DFT results

At the DFT-r2SCAN level, Hf₂FeZn (P4/mmm) shows a mean interband ε″ (800–2500 nm) of 30.

At the ensemble Monte Carlo (on r2SCAN's valleys corrected by HSE06) level, chalcopyrite CuBSe₂ shows an electron drift velocity reduction from E_peak to 2E_peak of 11 %, an electron vd,max of 1.12 10⁷ cm/s, an applied field needed to bring electrons to 90% of their highest drift velocity of 21 kV/cm, a MC-simulated electron mobility μn along the applied field of 890 cm²/(V s), a mean electron energy ⟨E⟩ (F = 20 kV/cm) of 0.078 eV and an electron ⟨v⟩ over the first 50 nm travelled at F = 20 kV/cm of 0.80 10⁷ cm/s.

At the r2SCAN+rVV10 level, C5H8O3S (P-1) shows a NN C–H separation of 1.09 Å, a NN C–O separation of 1.21 Å and a NN O–S separation of 1.45 Å.

According to DFT-r2SCAN, Na₃ClI₂ (Imm2) (remark: doubtful) has a direction-averaged hole mass mh (harmonic mean) of 1.969 m_e.